{"compound": "film of HfB₂(101̄1) on Hf₂Si(001)", "method": "r2SCAN+rVV10", "work of interfacial separation [J/m^2]": 4.43, "shortest nearest-neighbor distance across the interface [angstrom]": 2.46, "contact potential difference [eV]": 0.06}